1. C₂₄H₁₆Au₂N₈Pt [P-1, no. 2]: r2SCAN+rVV10 shifted to the HSE06 gap theoretical blueshift of the absorption onset from the bandgap 0.11 eV, direct absorption edge (α = 10 μm⁻¹) 3.77 eV, direct absorption coefficient at 589 nm 0.00 per μm, ideal solar cell efficiency η (thickness L = 0.5 μm, direct absorption) 6.5 %
2. NaCdSb [Pnma]: r2SCAN+rVV10 shifted to the HSE06 gap theoretical blueshift of the absorption onset from the bandgap 0.28 eV, direct absorption edge (α = 10 μm⁻¹) 1.51 eV, direct absorption coefficient at 589 nm 18 per μm, ideal solar cell efficiency η (thickness L = 0.5 μm, direct absorption) 16.7 %
3. Cs2CuBr2Cl2 [Cmce]: r2SCAN+rVV10 shifted to the HSE06 gap theoretical blueshift of the absorption onset from the bandgap 0.25 eV, direct absorption edge (α = 10 μm⁻¹) 2.78 eV, direct absorption coefficient at 589 nm 0.00 per μm, ideal solar cell efficiency η (thickness L = 0.5 μm, direct absorption) 6.9 %
4. Hg3PuSe2Cl6 [C2/m]: r2SCAN+rVV10 shifted to the HSE06 gap theoretical blueshift of the absorption onset from the bandgap 0.39 eV, direct absorption edge (α = 10 μm⁻¹) 3.79 eV, direct absorption coefficient at 589 nm 0.011 per μm, ideal solar cell efficiency η (thickness L = 0.5 μm, direct absorption) 12.2 %
5. Tl₃Nd₂SmSe₆ [C2/m, no. 12]: r2SCAN+rVV10 shifted to the HSE06 gap (remark: 4f levels left out) theoretical blueshift of the absorption onset from the bandgap 0.99 eV, direct absorption edge (α = 10 μm⁻¹) 3.41 eV, direct absorption coefficient at 589 nm 0.00 per μm, ideal solar cell efficiency η (thickness L = 0.5 μm, direct absorption) 5.6 %
6. C₁₄H₁₄AgN₅O₂ [P2/c, no. 13]: r2SCAN+rVV10 shifted to the HSE06 gap theoretical blueshift of the absorption onset from the bandgap 0.07 eV, direct absorption edge (α = 10 μm⁻¹) 3.30 eV, direct absorption coefficient at 589 nm 0.00 per μm, ideal solar cell efficiency η (thickness L = 0.5 μm, direct absorption) 4.9 %
7. RbPuO(PO₄) [C2/c, no. 15]: r2SCAN shifted to the HSE06 gap theoretical blueshift of the absorption onset from the bandgap 0.42 eV, direct absorption edge (α = 10 μm⁻¹) 3.19 eV, direct absorption coefficient at 589 nm 0.00 per μm, ideal solar cell efficiency η (thickness L = 0.5 μm, direct absorption) 3.5 %
8. C₂₄H₂₄O₂S₆ [P-1, no. 2]: r2SCAN+rVV10 shifted to the HSE06 gap theoretical blueshift of the absorption onset from the bandgap 0.02 eV, direct absorption edge (α = 10 μm⁻¹) 0.84 eV, ideal solar cell efficiency η (thickness L = 0.5 μm, direct absorption) 22.3 %
9. Rb2MoF7 [Pmn21]: r2SCAN+U shifted to the HSE06 gap theoretical blueshift of the absorption onset from the bandgap 3.00 eV, direct absorption edge (α = 10 μm⁻¹) 5.63 eV, direct absorption coefficient at 589 nm 0.00 per μm, ideal solar cell efficiency η (thickness L = 0.5 μm, direct absorption) 1.2 %
10. Ag₂InGaTe₄ [I-42m, no. 121]: r2SCAN+rVV10 shifted to the HSE06 gap theoretical blueshift of the absorption onset from the bandgap 0.03 eV, direct absorption edge (α = 10 μm⁻¹) 1.79 eV, direct absorption coefficient at 589 nm 14 per μm, ideal solar cell efficiency η (thickness L = 0.5 μm, direct absorption) 20.1 %
11. LaSmCr₂O₈ [I-4m2, no. 119]: r2SCAN+U shifted to the HSE06 gap (remark: 4f levels left out) theoretical blueshift of the absorption onset from the bandgap 0.17 eV, direct absorption edge (α = 10 μm⁻¹) 4.16 eV, direct absorption coefficient at 589 nm 0.00 per μm, ideal solar cell efficiency η (thickness L = 0.5 μm, direct absorption) 8.0 %
12. Cs₂NbF₆ [Cmcm, no. 63]: r2SCAN shifted to the HSE06 gap theoretical blueshift of the absorption onset from the bandgap 5.03 eV, direct absorption edge (α = 10 μm⁻¹) 8.15 eV, direct absorption coefficient at 589 nm 0.00 per μm, ideal solar cell efficiency η (thickness L = 0.5 μm, direct absorption) 0.7 %
13. VPS₄ [C2/m, no. 12]: r2SCAN+rVV10 shifted to the HSE06 gap theoretical blueshift of the absorption onset from the bandgap 0.06 eV, direct absorption edge (α = 10 μm⁻¹) 1.99 eV, direct absorption coefficient at 589 nm 11 per μm, ideal solar cell efficiency η (thickness L = 0.5 μm, direct absorption) 21.2 %
14. C₁₅H₁₅AsMoO₃Si [P-1, no. 2]: r2SCAN+rVV10 shifted to the HSE06 gap theoretical blueshift of the absorption onset from the bandgap 0.00 eV, direct absorption edge (α = 10 μm⁻¹) 3.15 eV, direct absorption coefficient at 589 nm 0.00 per μm, ideal solar cell efficiency η (thickness L = 0.5 μm, direct absorption) 7.2 %
15. Cs₂PtVS₄ [Fddd, no. 70]: r2SCAN+rVV10 shifted to the HSE06 gap theoretical blueshift of the absorption onset from the bandgap 0.19 eV, direct absorption edge (α = 10 μm⁻¹) 1.14 eV, direct absorption coefficient at 589 nm 4.2 per μm, ideal solar cell efficiency η (thickness L = 0.5 μm, direct absorption) 21.5 %
16. TiBr2Cl [Amm2]: r2SCAN+U+rVV10 shifted to the HSE06 gap theoretical blueshift of the absorption onset from the bandgap 0.08 eV, direct absorption edge (α = 10 μm⁻¹) 3.74 eV, direct absorption coefficient at 589 nm 0.00 per μm, ideal solar cell efficiency η (thickness L = 0.5 μm, direct absorption) 6.7 %
17. Pb₂HgO₂I₂ [C2/m, no. 12]: r2SCAN shifted to the HSE06 gap + spin-orbit coupling theoretical blueshift of the absorption onset from the bandgap 0.48 eV, direct absorption edge (α = 10 μm⁻¹) 3.16 eV, direct absorption coefficient at 589 nm 0.00 per μm, ideal solar cell efficiency η (thickness L = 0.5 μm, direct absorption) 6.2 %
18. C₁₈H₁₅ClN₂ [P-1, no. 2]: r2SCAN+rVV10 shifted to the HSE06 gap theoretical blueshift of the absorption onset from the bandgap 0.02 eV, direct absorption edge (α = 10 μm⁻¹) 3.22 eV, direct absorption coefficient at 589 nm 0.00 per μm, ideal solar cell efficiency η (thickness L = 0.5 μm, direct absorption) 2.9 %
19. K4NpS5 [I4/m]: r2SCAN+rVV10 shifted to the HSE06 gap theoretical blueshift of the absorption onset from the bandgap 0.27 eV, direct absorption edge (α = 10 μm⁻¹) 2.02 eV, ideal solar cell efficiency η (thickness L = 0.5 μm, direct absorption) 23.7 %
20. SrSb2S4 [P21/c]: r2SCAN+rVV10 shifted to the HSE06 gap theoretical blueshift of the absorption onset from the bandgap 0.12 eV, direct absorption edge (α = 10 μm⁻¹) 2.61 eV, direct absorption coefficient at 589 nm 0.00 per μm, ideal solar cell efficiency η (thickness L = 0.5 μm, direct absorption) 17.1 %
21. YInTe₂ [R3m, no. 160]: r2SCAN+rVV10 shifted to the HSE06 gap theoretical blueshift of the absorption onset from the bandgap 1.76 eV, direct absorption edge (α = 10 μm⁻¹) 2.16 eV, direct absorption coefficient at 589 nm 2.9 per μm, ideal solar cell efficiency η (thickness L = 0.5 μm, direct absorption) 0.9 %
22. RaGa₂Po₄ [I422, no. 97]: r2SCAN+rVV10 shifted to the HSE06 gap theoretical blueshift of the absorption onset from the bandgap 1.27 eV, direct absorption edge (α = 10 μm⁻¹) 2.03 eV, direct absorption coefficient at 589 nm 19 per μm, ideal solar cell efficiency η (thickness L = 0.5 μm, direct absorption) 5.0 %
23. GaTe [R-3m]: r2SCAN+rVV10 shifted to the HSE06 gap theoretical blueshift of the absorption onset from the bandgap 0.96 eV, direct absorption edge (α = 10 μm⁻¹) 2.60 eV, direct absorption coefficient at 589 nm 1.4 per μm, ideal solar cell efficiency η (thickness L = 0.5 μm, direct absorption) 11.6 %
24. Li₂NdTmSe₄ [P2/m, no. 10]: r2SCAN shifted to the HSE06 gap (remark: 4f levels left out) theoretical blueshift of the absorption onset from the bandgap 0.91 eV, direct absorption edge (α = 10 μm⁻¹) 3.35 eV, direct absorption coefficient at 589 nm 0.00 per μm, ideal solar cell efficiency η (thickness L = 0.5 μm, direct absorption) 5.1 %